According to r2SCAN, Mn3FeN3 (P63/mmc) has a Bader volume averaged over Mn sites of 10.8 Å^3, a Bader volume averaged over Fe sites of 12.3 Å^3 and a Bader volume averaged over N sites of 12.1 Å^3.

At the r2SCAN level, Al3 Au1 Ni1 Rh1 Zr3 (P-6, no. 174) shows a zirconium electric field gradient (Vzz) of 3.78 ×10²¹ V/m², an electric field gradient asymmetry η at the zirconium nucleus of 0.04, a magnitude of the Zr quadrupole coupling constant of 16.1 MHz, a highest Zr NQR frequency of 4.83 MHz, a nickel electric field gradient (Vzz) of 2.39 ×10²¹ V/m² and an electric field gradient asymmetry η at the nickel nucleus of 0.00.

According to PET-OMat-S (machine-learned potential), the (0001) facet of Fe2 Ni7 (P-31m, no. 162) (18.1-Å-thick slab) has a surface energy per unit area of 1.86 J/m2.

At the r2SCAN level, Cr1 Ga2 (P4/mmm, no. 123) shows a chromium electric field gradient (Vzz) of -3.28 ×10²¹ V/m², an electric field gradient asymmetry η at the chromium nucleus of 0.00, a magnitude of the Cr quadrupole coupling constant of 11.9 MHz, a highest Cr NQR frequency of 5.95 MHz, a gallium electric field gradient (Vzz) of 14.0 ×10²¹ V/m² and an electric field gradient asymmetry η at the gallium nucleus of 0.63.

At the r2SCAN+rVV10 level, Au1 Cs1 Cu2 S2 (C2/m, no. 12) shows an average volume per atom of 26.7 Å^3/atom.

According to HSE06, RaCo(SO4)2 (P-1) has a theoretical band-gap energy of 4.97 eV.

According to r2SCAN+D4, Al1 B1 O4 Zn1 (I-4, no. 82) ((001)-plane biaxial strain: -1.6%) has a strain energy per atom of 3.156 meV/atom and an average in-plane stress (σxx + σyy)/2 (tensile > 0) of -3.134 GPa.

According to HSE06, MnMo2O8 (P-1) has a max abs(m) in Mn atomic spheres of 2.60 μ_B.

At the r2SCAN+rVV10 shifted to the HSE06 gap level, C12H21F2NO3S (P2_1, no. 4) shows a refractive index n (λ → ∞) of 1.58, an electronic dielectric constant of 2.51, a n(589 nm) of 1.60, a Δn(λ → ∞) of 0.051, a birefringence (λ = 589 nm) of 0.057 and an Abbe number (νd) of 54.

According to r2SCAN, Rh3Pd2B2 (C2/m) has a logarithmic derivative of the magnetic moment with respect to volume of 10.2 and an incompressibility K of 213 GPa.

According to r2SCAN, HfZr2O (Pnna) has an E_form of -1.49 eV/atom.

According to OFR2, Ir2 Mo1 Si2 (P-3m1, no. 164) has a theoretical band-gap energy of 0.00 eV.

According to r2SCAN+rVV10 shifted to the HSE06 gap, Au2 S3 Si1 (Pnnm, no. 58) has a refractive index n (λ → ∞) of 2.53, an electronic dielectric constant of 6.40, a n(589 nm) of 2.72, a Δn(λ → ∞) of 0.198, a birefringence (λ = 589 nm) of 0.144 and an E_onset (direct absorption, α = 1/μm) of 2.60 eV.

According to r2SCAN, CeCo4B4-type ErRh4B4 has a resistivity × MFP, worst axis of 16.0 ×10⁻¹⁶ Ω m².

At the r2SCAN level, O4 Y2 Zn1 (C2/m, no. 12) shows a dω/dP of the highest-frequency phonon of 5.8 cm-1/GPa, a γi of the highest-frequency mode of 1.02, a lowest mode gamma of vibrations at 50 cm-1 or higher of -0.2 and a bulk modulus of 123 GPa.

According to SevenNet-l3i5+D3(BJ) (machine-learned potential), O6 Pb1 S1 Sr1 (P312, no. 149) has a single-crystal elastic constant C44 of 39.73 GPa, a νH of 0.314, a longitudinal wave velocity of the polycrystalline aggregate of 5.060 km/s, an isotropic aggregate VS of 2.637 km/s and a θD^el of 368.6 K.

According to r2SCAN, La2Mg6Sn3 (P-62m) has an absorptive part of the interband relative permittivity at 0.5 eV of 11, an absorptive part of the interband relative permittivity at 0.75 eV of 22, an absorptive part of the interband relative permittivity at 1 eV of 25, an absorptive part of the interband relative permittivity at 1.25 eV of 30, an absorptive part of the interband relative permittivity at 1.5 eV of 33 and an absorptive part of the interband relative permittivity at 2 eV of 27.

At the HSEsol+SOC level, Au2 Cl2 Cs1 F4 Rb1 (Cm, no. 8) shows a lowest zone-center optical phonon frequency (negative if imaginary) of 30.98 cm-1.

According to r2SCAN, B4 Pt4 Sr1 (I4/m, no. 87) has a perceptual lightness L* of 78, a CIELAB a* of -2, a b* of 4 and a C* (CIELAB color) of 4.

At the PBEsol level, Fe10 Ga5 Si1 (Immm, no. 71) shows a density of states within about 0.4 eV of the Fermi energy of 0.957 states/eV per atom, a spin polarization near the Fermi level of -43.92 % and a largest single-site spin moment (m_max) of 2.455 μ_B.

According to r2SCAN, Al1 Cd1 La3 S7 (P6_3, no. 173) has a Miller's rule coefficient Δ of 0.005 pm/V.

At the r2SCAN level, Na1 O2 Ru1 (C2/m, no. 12) shows a saturation magnetization of 0.27 T and an electron spin polarisation at εF of -100 %.

According to r2SCAN+rVV10, the (120) facet of Ag1 B1 O4 Zn2 (Pmn2_1, no. 31) has a surface energy per unit area of 1.04 J/m2.

According to r2SCAN+rVV10, Ba1 Ce1 I6 (P-31c, no. 163) has a crystal density of 4.55 g/cc, a decomposition energy (negative if stable) of 102 meV/atom and a cohesive energy of the solid of 3.43 eV/atom.

At the HSE06 level, 2H-TaS2 (P63/mmc) shows a theoretical minimum direct band gap of 0.47 eV.

At the r2SCAN with HSE06 band edges level, PtGa2 on Si(110) (remark: this method failed a lab check: a barrier's change between two nitrides or other such compounds on Si or Ge) shows an n-type Schottky barrier height of 0.659 eV and a p-type Schottky barrier height of 0.460 eV.

At the r2SCAN+D3(BJ) level, CsKLaBiSe4 (P2/m) shows a hole eff. mass (directional harmonic avg.) of 0.783 mₑ.

According to r2SCAN+rVV10, Pd2Si(11-21) [P-62m] deposited on SnO2(101) [P4_2/mnm] (remark: this method failed a lab check: work of separation) has an ideal work of separation of 2.08 J/m2.

According to r2SCAN+rVV10 shifted to the HSE06 gap, ordered Mg0.25Hg0.75Cl2 (R-3m, no. 166) has a refractive index n (λ → ∞) of 1.95, an electronic dielectric constant of 3.82, a n(589 nm) of 2.01, a Δn(λ → ∞) of 0.062, a birefringence (λ = 589 nm) of 0.067 and an Abbe number (νd) of 24.

According to WC, Ge1 In1 Te2 (R-3m, no. 166) has a theoretical band-gap energy of 0.00 eV.

According to r2SCAN+rVV10 with HSE06 band edges, a BaSrTi2O6(110) [I4mm] [perovskite (100)]/BN(100) [F-43m] heterostructure has a VBM of BaSrTi2O6 relative to BN of -1.34 eV and a CBM of BaSrTi2O6 relative to BN of -3.82 eV.

According to r2SCAN, the 119Sn Mössbauer spectrum of Sr2Ir4InSn3 (P-4m2) has a ⟨δ⟩ relative to CaSnO3 or SnO2 of 1.57 mm/s.